Q: What does HISS give for La$_{2}$Ni$_{2}$SiP in #187?
A: The electronic density of states near the Fermi level (within about 0.2 eV) is 0.304 states/eV per atom.

Task: estimate the DFT (LDA) result for TiNi$_{4}$In$_{3}$ in #139 (on the lattice of TiRh4In3).
Answer: electronic density of states near the Fermi level (within about 0.2 eV) 0.615 states/eV per atom

Q: What does r2SCAN+rVV10 give for LaY$_{2}$Co$_{2}$B$_{2}$O$_{3}$ in #139?
A: The electronic density of states near the Fermi level (within about 0.2 eV) is 0.288 states/eV per atom.

Task: estimate the optB88-vdW result for MnCo in #221 (+1.2% biaxial strain in the (110) plane).
Answer: electronic density of states near the Fermi level (within about 0.2 eV) 0.907 states/eV per atom, mean magnitude of the group velocity on the Fermi surface 3.250 10⁵ m/s, spin polarization P close to the Fermi level 80.16 %, largest local spin magnetic moment μ$_{spin}$ 2.823 μ_B, strain energy 3.689 meV atom⁻¹ and ⟨σ$_{∥}$⟩ (tension positive) 4.268 GPa

Task: estimate the hybrid DFT (HSE06) result for MnFe6Ge in P-6m2 (+3.6% uniaxial strain along [11-20]) (remark: doubtful: the cells may differ in a second way, such as a distortion that only some of them made, so their differences needn't come from the stated change).
Answer: electronic density of states near the Fermi level (within about 0.2 eV) 0.299 states/eV per atom

Task: estimate the r2SCAN-L result for LaO$_{2}$ in #225.
Answer: electronic density of states near the Fermi level (within about 0.2 eV) 1.997 states/eV per atom and mean magnitude of the group velocity on the Fermi surface 1.520 10⁵ m/s

Task: estimate the DFT (PBEsol) result for NbRh3 in Pm-3m (-2% biaxial strain in the (111) plane).
Answer: electronic density of states near the Fermi level (within about 0.2 eV) 0.529 states/eV per atom, mean magnitude of the group velocity on the Fermi surface 5.496 10⁵ m/s, strain energy 23.52 meV atom⁻¹ and ⟨σ$_{∥}$⟩ (tension positive) -13.92 GPa

Task: estimate the DFT (PBEsol) result for a film, in (100) orientation, of Zr$_{2}$Nb (about 8 Å thick).
Answer: electronic density of states near the Fermi level (within about 0.2 eV) 1.404 states/eV per atom

Q: What does DFT (PBEsol) give for a BaSn$_{3}$(0001) slab in #194 (5.4 Å film) (remark: doubtful)?
A: The electronic density of states near the Fermi level (within about 0.2 eV) is 0.562 states/eV per atom.

Q: What does hybrid DFT (HSE06) give for Ir$_{3}$Ni$_{3}$Cu in #8?
A: The electronic density of states near the Fermi level (within about 0.2 eV) is 0.801 states/eV per atom.

Task: estimate the GW (G₀W₀@PBEsol) result for TaRu$_{3}$ in #221.
Answer: electronic density of states near the Fermi level (within about 0.2 eV) 1.079 states/eV per atom and mean magnitude of the group velocity on the Fermi surface 4.744 10⁵ m/s

Q: What does hybrid DFT (HSE06) give for MnFe$_{5}$GeGa in #38 (+0.5% uniaxial strain along [010])?
A: The electronic density of states near the Fermi level (within about 0.2 eV) is 0.316 states/eV per atom, the spin polarization P close to the Fermi level is -16.78 % and the largest local spin magnetic moment μ$_{spin}$ is 3.999 μ_B.

Q: What does rVV10 give for WHf$_{2}$S$_{2}$Se$_{4}$ in #5?
A: The electronic density of states near the Fermi level (within about 0.2 eV) is 0.646 states/eV per atom.

Task: estimate the hybrid DFT (HSE06) result for the (110) surface of Zr4PdAu in P4/mmm (9.3 Å film).
Answer: electronic density of states near the Fermi level (within about 0.2 eV) 0.810 states/eV per atom

Q: What does DFT (r2SCAN) give for Ta$_{4}$CoSi in #97 (-0.8% uniaxial strain along [110])?
A: The electronic density of states near the Fermi level (within about 0.2 eV) is 0.842 states/eV per atom, the strain energy is 0.954 meV atom⁻¹ and the longitudinal stress in uniaxial tension (+) or compression (−) is -2.568 GPa.

Task: estimate the BEEF-vdW result for Mo$_{2}$In$_{2}$C in #194 (+1% biaxial strain in the (0001) plane).
Answer: electronic density of states near the Fermi level (within about 0.2 eV) 0.573 states/eV per atom, strain energy 2.656 meV atom⁻¹ and ⟨σ$_{∥}$⟩ (tension positive) 2.439 GPa

Task: estimate the hybrid DFT (HSE06) result for HfTa$_{2}$N in #129 (at 4 GPa).
Answer: electronic density of states near the Fermi level (within about 0.2 eV) 0.449 states/eV per atom

Task: estimate the DFT (PBEsol) result for MgYIr2Ga2 in P-3m1 (-2% biaxial strain in the (0001) plane).
Answer: electronic density of states near the Fermi level (within about 0.2 eV) 0.304 states/eV per atom, strain energy 12.93 meV atom⁻¹ and ⟨σ$_{∥}$⟩ (tension positive) -6.288 GPa

Task: estimate the DFT (PBEsol) result for SrCr$_{2}$C$_{2}$ in #139 (+1% biaxial strain in the (001) plane, other dimensions held).
Answer: electronic density of states near the Fermi level (within about 0.2 eV) 0.887 states/eV per atom, largest local spin magnetic moment μ$_{spin}$ 0.000 μ_B, strain energy 2.233 meV atom⁻¹ and ⟨σ$_{∥}$⟩ (tension positive) 2.872 GPa

Q: What does vdW-DF-C09 give for MgTi3Cu4 in R-3m?
A: The electronic density of states near the Fermi level (within about 0.2 eV) is 0.906 states/eV per atom, the spin polarization P close to the Fermi level is 3.66 % and the largest local spin magnetic moment μ$_{spin}$ is 0.758 μ_B.

Task: estimate the r2SCAN+SOC result for TaRh$_{2}$ in #63 (-3.6% biaxial strain in the (010) plane, other dimensions held).
Answer: electronic density of states near the Fermi level (within about 0.2 eV) 0.604 states/eV per atom, strain energy 80.49 meV atom⁻¹ and ⟨σ$_{∥}$⟩ (tension positive) -26.13 GPa

Task: estimate the rVV10 result for MoPdZn2 in P4/mmm.
Answer: electronic density of states near the Fermi level (within about 0.2 eV) 0.522 states/eV per atom and mean magnitude of the group velocity on the Fermi surface 5.310 10⁵ m/s

Q: What does hybrid DFT (HSE06) give for a film, in (110) orientation, of Ta$_{3}$MnRu$_{2}$ (about 9 Å thick, with Ti for the outermost Mn) (remark: doubtful)?
A: The electronic density of states near the Fermi level (within about 0.2 eV) is 0.453 states/eV per atom.

Q: What does DFT (PBEsol) give for Nb5S4 in I4/m?
A: The electronic density of states near the Fermi level (within about 0.2 eV) is 0.514 states/eV per atom, the Voigt–Reuss–Hill shear modulus is 70.89 GPa, the isotropic Young's modulus in the Voigt–Reuss–Hill (VRH) scheme is 183.4 GPa, the C$_{11}$ is 217.1 GPa, the C$_{12}$ is 134.3 GPa and the C$_{13}$ is 90.96 GPa.

Task: estimate the DFT (LDA) result for NbMo$_{6}$ in #166.
Answer: electronic density of states near the Fermi level (within about 0.2 eV) 0.532 states/eV per atom

Task: estimate the DFT (r2SCAN) result for Hg$_{3}$SnZnTe$_{5}$ in #160 (remark: doubtful).
Answer: electronic density of states near the Fermi level (within about 0.2 eV) 0.255 states/eV per atom

Q: What does hybrid DFT (HSE06) give for Heusler TiPd$_{2}$Sn?
A: The electronic density of states near the Fermi level (within about 0.2 eV) is 0.388 states/eV per atom and the mean magnitude of the group velocity on the Fermi surface is 5.989 10⁵ m/s.

Task: estimate the DFT (r2SCAN) result for RuPdGa$_{2}$ in #123.
Answer: electronic density of states near the Fermi level (within about 0.2 eV) 0.330 states/eV per atom

Task: estimate the r2SCAN+rVV10 result for Zr$_{2}$PdSi$_{2}$ in #71 (at 4.5 GPa).
Answer: electronic density of states near the Fermi level (within about 0.2 eV) 0.550 states/eV per atom

Task: estimate the DFT (PBEsol) result for HfInTe2 in R-3m.
Answer: electronic density of states near the Fermi level (within about 0.2 eV) 0.540 states/eV per atom and mean magnitude of the group velocity on the Fermi surface 6.281 10⁵ m/s

Q: What does r2SCAN+SOC give for Mn$_{2}$PdGe in #123?
A: The electronic density of states near the Fermi level (within about 0.2 eV) is 0.493 states/eV per atom, the largest local spin magnetic moment μ$_{spin}$ is 3.967 μ_B and the magnitude of the largest atomic orbital magnetic moment is 0.013 μ_B.

Q: What does vdW-DF2 give for Na$_{2}$CuSbS$_{4}$ in #38 (+3% biaxial strain in the (001) plane) (remark: doubtful)?
A: The electronic density of states near the Fermi level (within about 0.2 eV) is 0.741 states/eV per atom.